First-principles data

Q: What does r2SCAN with HSE06 band edges give for the V_K defect in K5Y2Si4O13F (space group P21/m, No. 11) (Wyckoff site 2e at 0.3, 0.25, 0.49, growth conditions giving the lowest defect formation energy) (remark: further charges may be stable)?
A: The E_form at the VBM (q = 0) is 1.11 eV and the E_form at the VBM (q = -1) is 2.50 eV.

Q: What does r2SCAN+rVV10 with HSE06 band edges give for As vacancy in CuAu-ordered Ga2SbAs (space group P-4m2) (in the growth that favours it most)?
A: The E_form at the VBM (q = +3) is 2.98 eV, the E_form at the VBM (q = +2) is 2.85 eV, the E_form at the VBM (q = +1) is 2.29 eV, the E_form at the VBM (q = 0) is 2.67 eV, the E_form at the VBM (q = -2) is 3.06 eV and the E_form at the VBM (q = -3) is 3.65 eV.

Q: What does r2SCAN+rVV10 with HSE06 band edges give for the H_i defect in Cd4TeSeS2 (space group I-42m, No. 121) (optimal growth conditions for forming the defect)?
A: The E_form at the VBM (q = +1) is 0.33 eV and the E_form at the VBM (q = -1) is 3.23 eV.

Q: What does r2SCAN with HSE06 band edges give for Cl on S's site in KNbS2 (space group P63/mmc) (in the growth that favours it most)?
A: The E_form at the VBM (q = +1) is 2.11 eV, the E_form at the VBM (q = 0) is 2.90 eV and the E_form at the VBM (q = -1) is 4.22 eV.

Q: What does r2SCAN with HSE06 band edges give for interstitial Li in Cs3ZnH5 (space group I4/mcm) (in equilibrium with the phases into which the crystal would decompose) (remark: further charges may be stable)?
A: The E_form at the VBM (q = +1) is -1.25 eV and the E_form at the VBM (q = 0) is 2.07 eV.

Q: What does r2SCAN with HSE06 band edges give for the P_i defect in KZn4P3 (space group R-3m, No. 166) (optimal growth conditions for forming the defect) (remark: further charges may be stable)?
A: The E_form at the VBM (q = 0) is 1.32 eV and the E_form at the VBM (q = -1) is 1.33 eV.

Task: estimate the r2SCAN with HSE06 band edges result for the Al_Sc defect in orthorhombic perovskite ScAlO3 (optimal growth conditions for forming the defect) (remark: further charges may be stable).
Answer: E_form at the VBM (q = +1) 0.40 eV and E_form at the VBM (q = 0) 1.12 eV

Q: What does r2SCAN with HSE06 band edges give for the V_In defect in RbIn5S8 (space group C2/m, No. 12) (4i site at (0.15, 0, 0.42), under the growth conditions most favorable for the defect) (remark: further charges may be stable)?
A: The E_form at the VBM (q = +3) is -1.28 eV, the E_form at the VBM (q = +2) is -0.38 eV, the E_form at the VBM (q = +1) is 0.34 eV, the E_form at the VBM (q = 0) is 2.32 eV, the E_form at the VBM (q = -1) is 3.29 eV and the E_form at the VBM (q = -3) is 6.10 eV.

Q: What does r2SCAN+rVV10 with HSE06 band edges give for As vacancy in InAsSe (space group Pnma) (in the growth that favours it most)?
A: The E_form at the VBM (q = 0) is 1.45 eV and the E_form at the VBM (q = -1) is 1.50 eV.

Q: What does r2SCAN with HSE06 band edges give for Li on Mg's site in normal spinel Mg2TiO4 (space group Fd-3m) (in the growth that favours it most) (remark: further charges may be stable)?
A: The E_form at the VBM (q = 0) is 2.17 eV and the E_form at the VBM (q = -1) is 3.49 eV.

Task: estimate the r2SCAN with HSE06 band edges result for Cl on O's site in Ba2Sn3O8 (space group C2/m) (site 4i at 0.4 0 0.52, in the growth that favours it most) (remark: further charges may be stable).
Answer: E_form at the VBM (q = -1) 6.03 eV

Task: estimate the r2SCAN with HSE06 band edges result for the V_Ag defect in Ag2SeO3 (space group P21/c, No. 14) (4e site (0.22, 0.75, 0.1), in equilibrium with the decomposition products of the host) (remark: further charges may be stable).
Answer: E_form at the VBM (q = 0) 1.02 eV and E_form at the VBM (q = -1) 1.86 eV

Task: estimate the r2SCAN+rVV10 with HSE06 band edges result for Dy on Cu's site in BaCuScTe2Se (space group Cmcm) (in the growth that favours it most) (remark: further charges may be stable).
Answer: E_form at the VBM (q = +2) 1.42 eV, E_form at the VBM (q = +1) 2.37 eV and E_form at the VBM (q = 0) 3.36 eV

Task: estimate the r2SCAN+rVV10 with HSE06 band edges result for Se on Sn's site in Zr3Sn2Se8 (space group C2/m) (in the growth that favours it most) (remark: further charges may be stable).
Answer: E_form at the VBM (q = +2) 1.82 eV, E_form at the VBM (q = +1) 1.54 eV and E_form at the VBM (q = 0) 1.18 eV

Q: What does r2SCAN+rVV10 with HSE06 band edges give for K on Ba's site in rock-salt BaSe (space group Fm-3m) (in the growth that favours it most) (remark: further charges may be stable)?
A: The E_form at the VBM (q = +1) is 1.50 eV, the E_form at the VBM (q = 0) is 0.96 eV and the E_form at the VBM (q = -1) is 1.32 eV.

Q: What does r2SCAN with HSE06 band edges give for the Li_Sr defect in SrCa5S6 (space group C2/m, No. 12) (optimal growth conditions for forming the defect)?
A: The E_form at the VBM (q = +1) is 1.37 eV, the E_form at the VBM (q = 0) is 1.39 eV and the E_form at the VBM (q = -1) is 1.85 eV.

Q: What does r2SCAN+rVV10 with HSE06 band edges give for the Fe_Ga defect in Ba2YGaTe5 (space group Cmc21, No. 36) (optimal growth conditions for forming the defect)?
A: The E_form at the VBM (q = 0) is 0.16 eV and the E_form at the VBM (q = -1) is 0.98 eV.

Q: What does r2SCAN+rVV10 with HSE06 band edges give for the V_Ge defect in stannite-type Cu2CdGeTe4 (optimal growth conditions for forming the defect) (remark: further charges may be stable)?
A: The E_form at the VBM (q = +2) is 2.05 eV, the E_form at the VBM (q = +1) is 2.43 eV, the E_form at the VBM (q = 0) is 2.82 eV, the E_form at the VBM (q = -1) is 2.88 eV, the E_form at the VBM (q = -2) is 3.08 eV and the E_form at the VBM (q = -3) is 3.72 eV.

Q: What does r2SCAN+rVV10 with HSE06 band edges give for the V_S defect in ottemannite Sn2S3 (Wyckoff 4c, x = 0.28, y = 0.25, z = 0.71, in the chemical potential limit that most favors the defect) (remark: further charges may be stable)?
A: The E_form at the VBM (q = +2) is 0.58 eV and the E_form at the VBM (q = 0) is 1.22 eV.

Task: estimate the r2SCAN+rVV10 with HSE06 band edges result for the K_Cs defect in CsKZrS3 (space group C2/c, No. 15) (optimal growth conditions for forming the defect) (remark: further charges may be stable).
Answer: E_form at the VBM (q = 0) 0.28 eV

Task: estimate the r2SCAN+rVV10 with HSE06 band edges result for the V_In defect in AgCuInGaTe4 (space group I-4, No. 82) (optimal growth conditions for forming the defect).
Answer: E_form at the VBM (q = 0) 2.17 eV, E_form at the VBM (q = -1) 2.19 eV, E_form at the VBM (q = -2) 2.45 eV and E_form at the VBM (q = -3) 2.99 eV

Q: What does r2SCAN with HSE06 band edges give for the La_Sr defect in ordered Sr0.5Ca1.5Ge (space group Pmc21, No. 26) (optimal growth conditions for forming the defect)?
A: The E_form at the VBM (q = +1) is -0.49 eV and the E_form at the VBM (q = 0) is 0.31 eV.

Q: What does r2SCAN with HSE06 band edges give for Ba vacancy in BaSrZn2O2Se2 (space group P3m1) (in the growth that favours it most)?
A: The E_form at the VBM (q = +4) is -1.34 eV, the E_form at the VBM (q = -1) is 4.05 eV and the E_form at the VBM (q = -2) is 5.17 eV.

Q: What does r2SCAN with HSE06 band edges give for the F_S defect in NdPS (space group Pnma, No. 62) (Wyckoff 4c, x = 0.01, y = 0.25, z = 0.32, in the chemical potential limit that most favors the defect)?
A: The E_form at the VBM (q = +1) is 0.15 eV and the E_form at the VBM (q = 0) is 0.90 eV.

Task: estimate the r2SCAN with HSE06 band edges result for the Ta_Bi defect in Bi4Ta2O11 (space group P-1, No. 2) (2i site at (0.25, 0.87, 0.02), under the growth conditions most favorable for the defect) (remark: further charges may be stable).
Answer: E_form at the VBM (q = +2) -3.26 eV and E_form at the VBM (q = 0) 3.04 eV

Task: estimate the r2SCAN with HSE06 band edges result for the V_O defect in Sr2GaTaO6 (space group I4/m, No. 87) (Wyckoff site 4e at 0, 0, 0.25, growth conditions giving the lowest defect formation energy) (remark: further charges may be stable).
Answer: E_form at the VBM (q = +2) -4.80 eV, E_form at the VBM (q = +1) -1.31 eV, E_form at the VBM (q = 0) 2.14 eV, E_form at the VBM (q = -1) 7.01 eV and E_form at the VBM (q = -2) 12.05 eV

Task: estimate the r2SCAN+rVV10 with HSE06 band edges result for the Zn_i defect in α-GeTe (optimal growth conditions for forming the defect).
Answer: E_form at the VBM (q = +2) 1.88 eV

Q: What does r2SCAN+rVV10 with HSE06 band edges give for Se vacancy in Ge8Se7S (space group P-1) (site 2i at 0.39 0.41 0.65, in the growth that favours it most) (remark: further charges may be stable)?
A: The E_form at the VBM (q = +2) is 1.08 eV, the E_form at the VBM (q = +1) is 1.58 eV and the E_form at the VBM (q = 0) is 1.88 eV.

Q: What does r2SCAN with HSE06 band edges give for the Al_Zn defect in Bi2ZnZrO6 (space group R3, No. 146) (optimal growth conditions for forming the defect)?
A: The E_form at the VBM (q = +1) is -1.92 eV, the E_form at the VBM (q = 0) is 1.40 eV and the E_form at the VBM (q = -1) is 4.80 eV.

Task: estimate the r2SCAN with HSE06 band edges result for the C_B defect in MgB7 (space group Imma, No. 74) (Wyckoff position 8h (0, 0.14, 0.38), at the chemical potential limit most favourable to the defect).
Answer: E_form at the VBM (q = +1) -0.73 eV and E_form at the VBM (q = 0) 1.39 eV

Task: estimate the r2SCAN with HSE06 band edges result for the V_O defect in alpha-CaSiO3 (space group C2/c, No. 15) (8f position, fractional coordinates 0.15, 0.15, 0.19, synthesis conditions most favouring the defect) (remark: further charges may be stable).
Answer: E_form at the VBM (q = +1) -1.98 eV and E_form at the VBM (q = 0) 1.06 eV

Task: estimate the r2SCAN+rVV10 with HSE06 band edges result for Pr on K's site in K2Mg2AsP (space group P4mm) (site 1b at 0.5 0.5 0.28, in the growth that favours it most).
Answer: E_form at the VBM (q = +2) -0.97 eV, E_form at the VBM (q = +1) 0.48 eV, E_form at the VBM (q = 0) 2.52 eV and E_form at the VBM (q = -1) 5.13 eV